Simulation summary

At the r²SCAN level, Y2PtSi (Amm2) shows a √⟨v_F²⟩ of 3.59 10⁵ m/s, an unscreened plasma frequency along a of 2.80 eV, an ω_p (E ∥ b) of 3.70 eV and a Drude plasma frequency for E ∥ c of 1.52 eV. At the r²SCAN level, orthorhombic intermetallic Co5Al3 (Cmmm) shows a √⟨v_F²⟩ of 6.79 10⁵ m/s, an unscreened plasma frequency along a of 4.68 eV, an ω_p (E ∥ b) of 4.34 eV and a Drude plasma frequency for E ∥ c of 4.97 eV. At the r²SCAN level, C15 lanthanum dialuminide shows a √⟨v_F²⟩ of 4.54 10⁵ m/s, an unscreened plasma frequency along a of 3.84 eV, an ω_p (E ∥ b) of 3.84 eV and a Drude plasma frequency for E ∥ c of 3.84 eV. At the r²SCAN level, MnP-type nickel monosilicide (Pnma) shows a √⟨v_F²⟩ of 7.44 10⁵ m/s, an unscreened plasma frequency along a of 5.71 eV, an ω_p (E ∥ b) of 5.49 eV and a Drude plasma frequency for E ∥ c of 5.06 eV.